DFT results

intermetallic La7Zn3 in C2/m, #12 by DFT-r2SCAN => resistivity times mean free path along worst axis 34.6 ×10⁻¹⁶ Ω m²
intermetallic LaPdAuSn2 in P2_1/m, #11 by DFT-r2SCAN => resistivity times mean free path along worst axis 25.4 ×10⁻¹⁶ Ω m²
intermetallic Zr2Ti2Co2In5 in P2/m, #10 by DFT-r2SCAN => resistivity times mean free path along worst axis 97.3 ×10⁻¹⁶ Ω m²
SrMgRu2Ge2 (strontium magnesium ruthenium germanide) in P4mm, #99 by DFT-r2SCAN => resistivity times mean free path along worst axis 108 ×10⁻¹⁶ Ω m²
Y5Sb4S in Immm by r2SCAN+rVV10 => resistivity times mean free path along worst axis 46.8 ×10⁻¹⁶ Ω m²
Ho2ReC2 in Pnma by DFT-r2SCAN => resistivity times mean free path along worst axis 32.0 ×10⁻¹⁶ Ω m²
Ag3Zn2 in C2/c by DFT-r2SCAN => resistivity times mean free path along worst axis 11.5 ×10⁻¹⁶ Ω m²
Pd2AuGa8 in C2/m by DFT-r2SCAN => resistivity times mean free path along worst axis 27.5 ×10⁻¹⁶ Ω m²
Sc2Mg2Ag2AuTl in P-4m2, #115 by DFT-r2SCAN => resistivity times mean free path along worst axis 17.1 ×10⁻¹⁶ Ω m²
intermetallic NiPd3Zn12 in P4/mmm, #123 by DFT-r2SCAN => resistivity times mean free path along worst axis 8.84 ×10⁻¹⁶ Ω m²
intermetallic La5Pd2Au2 in Cmce, #64 by DFT-r2SCAN => resistivity times mean free path along worst axis 34.5 ×10⁻¹⁶ Ω m²
intermetallic La3Pd5Al6 in Pmmn, #59 by DFT-r2SCAN => resistivity times mean free path along worst axis 68.3 ×10⁻¹⁶ Ω m²
intermetallic Ta2FePt6 in C2/m, #12 by DFT-r2SCAN => resistivity times mean free path along worst axis 35.8 ×10⁻¹⁶ Ω m²
IrPtGe2 (iridium platinum germanide) in Pmc2_1, #26 by DFT-r2SCAN => resistivity times mean free path along worst axis 50.3 ×10⁻¹⁶ Ω m²
intermetallic MgGa in Cmcm, #63 by DFT-r2SCAN => resistivity times mean free path along worst axis 20.1 ×10⁻¹⁶ Ω m²
BaAg2ScSe4 (barium silver scandium selenide) in I222, #23 by r2SCAN+rVV10 => resistivity times mean free path along worst axis 61.8 ×10⁻¹⁶ Ω m²
HfTa2Ru in Immm by DFT-r2SCAN => resistivity times mean free path along worst axis 22.0 ×10⁻¹⁶ Ω m²
Ti3Ni3Pd in P63/m by DFT-r2SCAN => resistivity times mean free path along worst axis 21.0 ×10⁻¹⁶ Ω m²
HfZrSi in Fmmm by DFT-r2SCAN => resistivity times mean free path along worst axis 31.5 ×10⁻¹⁶ Ω m²
TaWS4 (tantalum tungsten sulfide) in Amm2, #38 by r2SCAN+rVV10 => resistivity times mean free path along worst axis 657 ×10⁻¹⁶ Ω m²
Sc7Sn3C2 (scandium tin carbide) in Cmmm, #65 by DFT-r2SCAN => resistivity times mean free path along worst axis 32.3 ×10⁻¹⁶ Ω m²
intermetallic NiCu2Al3 in P4/mmm, #123 by DFT-r2SCAN => resistivity times mean free path along worst axis 13.7 ×10⁻¹⁶ Ω m²
Ti6FeCo in I4/mmm by DFT-r2SCAN => resistivity times mean free path along worst axis 17.5 ×10⁻¹⁶ Ω m², spin polarisation of current -12 %
uranium tetraboride in P4/mbm, #127 by DFT-r2SCAN => resistivity times mean free path along worst axis 374 ×10⁻¹⁶ Ω m²
La8Sn3Te4S in R-3m, #166 by r2SCAN+rVV10 => resistivity times mean free path along worst axis 35.0 ×10⁻¹⁶ Ω m²
intermetallic Ta2NbFe8Ga in P3m1, #156 by DFT-r2SCAN => resistivity times mean free path along worst axis 22.8 ×10⁻¹⁶ Ω m², spin polarisation of current -24 %
La6SbAs3P2 in C2/m, #12 by r2SCAN+rVV10 => resistivity times mean free path along worst axis 628 ×10⁻¹⁶ Ω m²
intermetallic Ti3CoPd2 in P4/mmm, #123 by DFT-r2SCAN => resistivity times mean free path along worst axis 24.1 ×10⁻¹⁶ Ω m², spin polarisation of current 15 %
intermetallic Sc3IrZn in Cmcm, #63 by DFT-r2SCAN => resistivity times mean free path along worst axis 67.3 ×10⁻¹⁶ Ω m²
La4IrNSe2 in P2/m, #10 by r2SCAN+rVV10 => resistivity times mean free path along worst axis 43.6 ×10⁻¹⁶ Ω m²
Sc4Ir5Zn in P4/mmm by DFT-r2SCAN => resistivity times mean free path along worst axis 18.4 ×10⁻¹⁶ Ω m²
intermetallic TaPt3Al2 in P4/mmm, #123 by DFT-r2SCAN => resistivity times mean free path along worst axis 11.6 ×10⁻¹⁶ Ω m²